PET-OMat-S (machine-learned potential) run on MnP-type NiSi (Pnma), +1.5% biaxial strain in the (001) plane finished: E_strained − E_unstrained = 3.894 meV/atom, mean in-plane stress (negative in compression) = 3.333 GPa
r2SCAN+rVV10 run on C4H6Cl4N2Zr (P21/c, monoclinic) finished: Zr 4d orbital occupancy per atom = 2.0, VBM-referenced center of mass of the occupied Zr 4d partial DOS = -2.24 eV, C 2p orbital occupancy per atom = 2.7, VBM-referenced center of mass of the occupied C 2p partial DOS = -4.36 eV, N 2p orbital occupancy per atom = 3.6, VBM-referenced center of mass of the occupied N 2p partial DOS = -3.36 eV